First-principles data

Q: What does HSE06+SOC give for ZnSe0.3125Te0.6875/MgSe0.9375Te0.0625 on InP(001)?
A: The electron barrier from the first layer into the second is -0.004 eV, the hole barrier from the first layer into the second is 1.333 eV, the theoretical first layer's gap is 1.854 eV and the theoretical second layer's gap is 3.183 eV.

Task: estimate the HSE result for CrGe (space group P213) (+1.5% biaxial strain in the (001) plane) (remark: doubtful).
Answer: lowest optical phonon at the zone centre (negative if imaginary) -58.08 cm⁻¹

Task: estimate the DFT-LDA result for Ge4 Si1 Sn5 (space group I-4, #82).
Answer: transverse speed of sound in a polycrystal 2.616 km/s and elastic Debye temperature 287.6 K

Q: What does r²SCAN give for Au1 Ba6 In1 (space group R-3, #148)?
A: The magnetic moment is 0.00 μB per atom.